Calculated properties

Compound  Symmetry  System  Method  Mean distance to the closest neighbouring atom [Å]  Minimum first-shell coordination distance d_min of Ir [Å]  Longest Ir–neighbour distance in the first coordination sphere [Å]
orthorhombic Hf₂FeIr₃  Cmmm  +1.5% [001] uniaxial strain, lateral dimensions fixed  DFT-PBEsol  2.713  2.676  2.951